At the r²SCAN+rVV10 level, CsTlSnSe2 (C2/m) shows a volume of the conventional unit cell of 720.2 Å³ and a number of atoms in the cell of 20. At the DFT-LDA level, CoCuSb (F-43m) shows a volume of the conventional unit cell (12 atoms) of 189.2 Å³ and a volume per atom of 15.77 Å³. According to DFT (PBE), rock-salt PbSe (Fm-3m) has a volume of the conventional unit cell (Z = 4) of 240.4 Å³. According to LAK, face-centered cubic Pt has a volume of the conventional unit cell (4 atoms) of 64.17 Å³.